Q: What does r²SCAN give for trigonal NaMgGaF$_6$ (space group P$\bar{3}$1c, No. 163)?
A: The n-type DOS effective mass is 0.60 m₀, the effective conduction band density of states (300 K) is 1.2e+19 cm⁻³, the energy separation between the two lowest conduction bands is 1.10 eV, the hole mass is 19 m₀, the density-of-states mass m$_d$* for holes is 28 m₀ and the hole effective density of states (Nv) at 300 K is 3.7e+21 cm⁻³.

Task: estimate the r²SCAN+rVV10 result for cubic GaAl$_4$Se$_8$ (space group F$\bar{4}$3m, No. 216).
Answer: density 4.78 g/cm^3, energy above the convex hull of competing phases 66 meV/atom, cohesion energy 3.88 eV atom⁻¹ and electronic DOS g(E$_F$) 0.56 per eV per atom

Q: What does r²SCAN shifted to the HSE06 gap give for orthorhombic La$_2$Ta$_3$O$_8$S$_2$ (space group Pnnm, No. 58)?
A: The calculated absorption onset relative to the band gap is 0.24 eV, the threshold energy for direct absorption of 10 per micrometer is 2.86 eV, the coefficient of direct absorption for 589 nm light is 1.1 per μm and the ideal solar cell efficiency for a 0.5 μm thick absorber with direct absorption only is 16.8 %.

Q: What does r²SCAN give for tetragonal Y$_2$Cu$_3$Ga$_5$ (space group P$\bar{4}$m2, No. 115)?
A: The spectral reflectance R(λ) at 450 nm is 48 %, the spectral reflectance R(λ) at 550 nm is 52 %, the spectral reflectance R(λ) at 633 nm is 54 % and the spectral reflectance R(λ) at 650 nm is 54 %.

Task: estimate the r²SCAN result for the 121Sb Mössbauer spectrum of BaPd6Sb4 (space group P-6m2).
Answer: mean IS (vs. InSb) 0.67 mm/s

Task: estimate the GGA-PBEsol result for orthorhombic Cu$_2$GeSe$_3$ (biaxial ε$_∥$ = +0.5%, (001) plane).
Answer: lowest optical-branch frequency at the BZ center (negative for an imaginary mode) 51.76 1/cm

Q: What does r²SCAN+rVV10 give for monoclinic Na$_3$YNp$_2$Se$_6$ (space group C2/m, No. 12)?
A: The hole effective mass at 12° from the a axis is 0.62 m₀, the m$_h$* (12° from c*) is 2.4 m₀ and the b-axis hole effective mass is 3.1 m₀.

Q: What does PET-MAD-S 1.6+D3(BJ) (machine-learned potential) give for a sheet of CuAlTe2 (space group Pm) (2 layers)?
A: The cleaving energy is 0.30 J/m^2.

Task: estimate the r²SCAN+U result for tetragonal PbFe$_2$F$_8$ (space group I$\bar{4}$2m, No. 121).
Answer: energy above the convex hull 30 meV/atom, density 5.27 g/cm^3 and spin-orbit-corrected formation energy per atom -2.565 eV atom⁻¹

Task: estimate the r²SCAN result for monoclinic BaAu$_{11}$Ga (space group C2/m, No. 12).
Answer: 4p-projected electron count per Ga site in the occupied bands 2.6 and gallium 4p band centre (filled states only, Fermi level at zero) -4.08 eV

Task: estimate the r²SCAN+U result for triclinic Li$_3$MnV(P$_2$O$_7$)$_2$ (space group P1, No. 1).
Answer: saturation magnetization 0.30 T

Task: estimate the mTASK result for tetragonal ordered InP$_{0.6}$Sb$_{0.4}$ (space group I$\bar{4}$m2, No. 119).
Answer: conduction-band effective mass 0.06 m₀